Calculated properties

compound	symmetry	system	method	result
Pd5Ag2Au5	P-4m2	compare: elements	PBEsol	V0 (PBEsol) 15.83 Å^3/atom; energy of formation ΔEf (GGA-PBEsol) -0.103 eV atom⁻¹
orthorhombic CuMg4O5	No. 58	compare: mixture	PBEsol	V0 (PBEsol) 9.43 Å^3/atom; energy of formation ΔEf (GGA-PBEsol) -2.293 eV atom⁻¹; maximum local magnetic moment (PBEsol) 0.38 μB